formula  symmetry  theory  remark  result
Ge2SiC  Pmn2_1  r²SCAN  -  unit cell volume (8 atoms) 120.9 Å³; volume per atom 15.12 Å³
CsH2SI  Pmma  HSE06  doubtful: it relaxed to a cell whose proportions differ from the given one's by over 8%  volume of the unit cell 376.7 Å³; number of formula units Z 2; volume per atom 37.67 Å³
TiSr3O5  Pmmn  r²SCAN  -  cell volume V 265.1 Å³; number of formula units Z 2; volume per atom 14.73 Å³
ZnCu3F7  R3m  r²SCAN  -  unit cell volume (hexagonal axes, 33 atoms) 458.7 Å³; volume per atom 13.90 Å³
AuAgSrSiTe3Se  P1  HSE06  -  volume of the conventional unit cell 248.6 Å³; number of atoms in the cell 8
Co4FeTiGe2  I4_1/amd  r²SCAN  -  unit-cell volume (32 atoms) 381.4 Å³; volume per atom 11.92 Å³
HoVO3  Pnma  r2SCAN+U  -  cell volume (20 atoms) 222.8 Å³; volume per atom 11.14 Å³
In2NiSc  Cmcm  r²SCAN  -  unit cell volume 303.5 Å³; number of formula units Z 4
Sn7Nb10  P-31m  r²SCAN  -  unit-cell volume 333.7 Å³; number of formula units Z 1; volume per atom 19.63 Å³
SrO2  I4/mmm  PBEsol  -  volume of the conventional unit cell 81.66 Å³; number of formula units Z 2
ordered Ge0.25Si0.75  C2/m  PET-MAD-S 1.6 (machine-learned potential)  -  cell volume 332.1 Å³; number of atoms in the cell 16; volume per atom 20.76 Å³
ordered Sc0.75Al0.25N  Cm  MACE-MPA-0 (machine-learned potential)  -  unit-cell volume (16 atoms) 201.7 Å³